1. Mg2GeS4 (Cmcm): DFT (r2SCAN) E_f -1.07 eV atom⁻¹
2. Cr3Rh3S8 (P-1): DFT (r2SCAN) E_f -0.78 eV atom⁻¹
3. K3Cr2P3S12 (P21/c): rVV10 (remark: it relaxed far from the starting structure) E_f -0.73 eV atom⁻¹
4. KAlGe3O8 (Cm): DFT (r2SCAN) E_f -2.18 eV atom⁻¹
5. HfNbSnS6 (R3): rVV10 E_f -1.07 eV atom⁻¹
6. Mn2NbGa (P4/mmm): DFT (r2SCAN) E_f -0.16 eV atom⁻¹
7. manganese aluminum (MnAl) (Pmma): DFT (r2SCAN) E_f -0.29 eV atom⁻¹ [experiment: MnAl (phase not stated): formation enthalpy -43.4 kJ/mol]
8. ZrVSe4 (P2/m): PET-OMat-S (machine-learned potential) (remark: doubtful: it includes the strain energy of another functional's geometry) E_f -0.96 eV atom⁻¹
9. 2H-molybdenum diselenide: DFT (r2SCAN) E_f -0.75 eV atom⁻¹ [experiment: formation enthalpy -234.4 kJ/mol (298 K, fluorine combustion calorimetry)]
10. MgHg2Zn3Te6 (P3m1): r²SCAN+D4 (remark: doubtful: it includes the strain energy of another functional's geometry) E_f -0.48 eV atom⁻¹
11. NiSnIn (Imma): AM05 (remark: doubtful: it includes the strain energy of another functional's geometry) E_f -0.08 eV atom⁻¹
12. Pd6SnTe2 (I4mm): optB88-vdW (remark: doubtful: it includes the strain energy of another functional's geometry) E_f -0.26 eV atom⁻¹
13. CuCdAlS3 (Cm): DFT (PBEsol) E_f -0.75 eV atom⁻¹
14. Ag5Au2In (Pbam): DFT (r2SCAN) E_f -0.09 eV atom⁻¹
15. Ho(TeO3)Cl (Pnma): r²SCAN+rVV10 E_f -2.41 eV atom⁻¹
16. MnAl3 (P63/mmc): r²SCAN+rVV10 E_f -0.08 eV atom⁻¹ [experiment: MnAl3 (phase not stated): formation enthalpy -15.3 kcal/mol (298 K)]